Computed values

SmAgS2 (space group P43212); DFT-r2SCAN (remark: 4f levels left out); hull distance 4 meV atom⁻¹; density 5.57 g/cm^3
Cs2Nb3O5F7 (space group C2/c); DFT-r2SCAN; hull distance 0.0 meV atom⁻¹; cohesive energy (E_coh) 5.62 eV/atom; density 4.14 g/cm^3
Pd(NH3)4Cl2·4NH3 (space group P21/c); r2SCAN+rVV10; hull distance 0.0 meV atom⁻¹; cohesive energy (E_coh) 3.37 eV/atom; density 1.62 g/cm^3
PdCrPaO6 (space group P-31c); DFT-r2SCAN; hull distance 189 meV atom⁻¹; cohesive energy (E_coh) 5.63 eV/atom; density 7.74 g/cm^3; formation energy with SOC -2.198 eV/atom
Pa2H4Te3 (space group C2/m); DFT-r2SCAN; hull distance 78 meV atom⁻¹; cohesive energy (E_coh) 3.88 eV/atom; density 9.25 g/cm^3; formation energy with SOC -0.686 eV/atom
KTlUBr6 (space group P-31c); r2SCAN+U; hull distance 26 meV atom⁻¹; density 4.37 g/cm^3
C12H12N2S2 (space group P21/c); r2SCAN+rVV10; hull distance 188 meV atom⁻¹; cohesive energy (E_coh) 4.88 eV/atom; density 1.50 g/cm^3
GdCuOTe (space group P4/nmm); DFT-r2SCAN; hull distance 33 meV atom⁻¹; cohesive energy (E_coh) 5.24 eV/atom; density 7.98 g/cm^3; formation energy with SOC -1.981 eV/atom
CsZnCl3 (space group C2/m); r2SCAN+rVV10; hull distance 12 meV atom⁻¹; cohesive energy (E_coh) 3.13 eV/atom; density 3.39 g/cm^3
Na2MgHfTe4 (space group P2/m); r2SCAN+rVV10; hull distance 13 meV atom⁻¹; cohesive energy (E_coh) 3.66 eV/atom; density 5.56 g/cm^3; formation energy with SOC -1.056 eV/atom
MgMnV4O12 (space group P1); r2SCAN+U; hull distance 77 meV atom⁻¹; density 4.10 g/cm^3
C14H14Cl2Sn (space group C2/c); r2SCAN+rVV10; hull distance 138 meV atom⁻¹; cohesive energy (E_coh) 4.86 eV/atom; density 1.86 g/cm^3; formation energy with SOC -0.125 eV/atom